DFT results

compound, symmetry, functional, DOS at E_F [per eV per atom]
Ti3Cu2Au, P4mm, DFT (r2SCAN), 0.73
Hf4C2N, #12, DFT (r2SCAN), 0.31
BaAl3, P63/mmc, DFT (r2SCAN), 0.79
Ca2MgZnN, #123, DFT (r2SCAN), 0.39
ScRhSi3, Cmmm, DFT (r2SCAN), 0.39
TiNi6Al, #123, DFT (r2SCAN), 0.57
Ba7In4Ge9, #42, DFT (r2SCAN), 0.50
EuAmZrTiO6, #216, r2SCAN+U, 0.12
La2RuAgC, P4/mmm, DFT (r2SCAN), 0.48
Sc12Ni6Sn, #204, DFT (r2SCAN), 1.07
Ca2Rh3PtSi4, #115, DFT (r2SCAN), 0.56
Ba5Zn3, #123, r2SCAN+rVV10, 1.03